First-principles data

- BaAl4Se7 [Pc], on the r2SCAN+rVV10 structure: HSE06 calculated band gap 3.3 eV
- triclinic C19H15NO2 [P-1]: r²SCAN+rVV10 distance to the next valence band 0.01 eV
- NaCoInF6 [P-31c]: r²SCAN+U magnetic moment 0.3 μB/atom
- rhombohedral Er2GeRh3 [R-3m]: r2SCAN elastic constant (C11) 256 GPa, elastic constant (C12) 80.8 GPa, elastic constant (C13) 110 GPa, elastic constant (C33) 287 GPa, elastic constant (C44) 34.7 GPa, elastic constant (C14) 7.0 GPa